ScTcRu (Imma); r²SCAN; magnetic moment 0.00 μB per formula unit
CuV5O12 (C2); r²SCAN+U; magnetic moment 2.00 μB per formula unit
Rh$_4$GaGeAs$_2$ (P1); r²SCAN+rVV10; magnetic moment 0.00 μB per formula unit
CoPt4Ni4 (I4/mmm); GGA-PBEsol (remark: another spin order may be lower); magnetic moment 6.07 μB per formula unit
Mn$_6$Ge (P2$_1$/m); r²SCAN; magnetic moment 0.00 μB per formula unit
Na2MgSnSe4 (Pmn21); r²SCAN+rVV10; magnetic moment 0.00 μB per formula unit
Li2RuBr6 (R-3); r²SCAN+rVV10 (remark: another spin order may be lower); magnetic moment 2.00 μB per formula unit
MgRh$_4$CoGa$_2$ (P4/mmm); GGA-PBEsol (remark: another spin order may be lower); magnetic moment 3.12 μB per formula unit
Ag8NiSn3Te4S8 (Cm); r²SCAN+rVV10; magnetic moment 0.00 μB per formula unit
La5Ti4O15 (P21/c); r²SCAN+U; magnetic moment 1.00 μB per formula unit
Pb$_2$BrClF$_2$ (P2$_1$/m); r²SCAN; magnetic moment 0.00 μB per formula unit
WCoBe (Imma); r²SCAN; magnetic moment 1.70 μB per formula unit
Hg$_3$As$_2$O$_2$F$_8$ (P$\bar{1}$); r²SCAN+rVV10; magnetic moment 0.00 μB per formula unit
Sr$_5$Ca$_3$Mn$_7$TiO$_{24}$ (Cm); r²SCAN+U; magnetic moment 3.00 μB per formula unit
CrAsO4 (Pnma); r²SCAN+U (remark: the magnetic order is undecided); magnetic moment 3.0 μB per formula unit
Ag$_{15}$Cd$_8$MoSi$_8$Te$_8$Se$_{24}$ (P1); r²SCAN+rVV10; magnetic moment 0.00 μB per formula unit
Ta$_2$MnFe (P4/mmm); r²SCAN; magnetic moment 0.89 μB per formula unit
EuSc2PtSi3 (Pnma); PBE+U (remark: another spin order may be lower); magnetic moment 7.31 μB per formula unit
PbRuO$_3$ (Imma); r²SCAN; magnetic moment 1.97 μB per formula unit
La4Mn8GeSi3C4 (Pmm2); r²SCAN; magnetic moment 0.01 μB per formula unit
RbCoTiSe$_3$ (P2$_1$/m); r²SCAN; magnetic moment 0.00 μB per formula unit
PdCo2P2O8 (P21/c); r²SCAN (remark: another spin order may be lower); magnetic moment 8.00 μB per formula unit
GdGa$_2$ (P6/mmm); PBEsol+SOC (remark: other calculations of this phase find no net moment); magnetic moment 7.10 μB per formula unit
BaGdPd2P2 (P63/mmc); r²SCAN (remark: the magnetic order is undecided); magnetic moment 0.00 μB per formula unit
Ni$_2$O$_2$(OH) (Cmc2$_1$); r²SCAN+U; magnetic moment 0.00 μB per formula unit
Zn$_3$O(SO$_4$)$_2$ (zinc oxysulphate) (P2$_1$/m); r²SCAN+rVV10; magnetic moment 0.00 μB per formula unit
NbV$_3$(PO$_4$)$_6$ (P1); r²SCAN+U; magnetic moment 2.00 μB per formula unit
SmCoSn (P4/nmm); GGA-PBEsol (remark: another spin order may be lower); magnetic moment 6.66 μB per formula unit
NaSc2NbO6 (R3); r²SCANh; magnetic moment 0.00 μB per formula unit
KBaBi (P6$_3$/mmc); r²SCAN+rVV10; magnetic moment 0.00 μB per formula unit
MgRu$_2$Se$_5$ (C2/m); r²SCAN+rVV10; magnetic moment 0.00 μB per formula unit
CsRb$_2$Mn$_2$F$_7$ (I4/mmm); r²SCAN; magnetic moment 0.00 μB per formula unit